{"compound": "NaLiAg₆Ni₂Pd₂O₁₂", "space_group": "R3", "system": "temperature: 600, bands: hse06, carriers: electrons, doping: 19", "method": "perturbation theory (r2SCAN+U)", "high-frequency dielectric constant ε∞ used in the AMSET calculation": 11.7}
{"compound": "PoSe2", "space_group": "P-3m1", "system": "temperature: 600, bands: hse06, carriers: holes, doping: 19", "method": "perturbation theory (r2SCAN)", "high-frequency dielectric constant ε∞ used in the AMSET calculation": 18.0}